Q: What does r2SCAN meta-GGA give for Dy4N2Se3 (C2/m)?
A: The mass density is 7.40 g/cm^3 and the E_hull (compound itself excluded from the hull) is -23 meV per atom.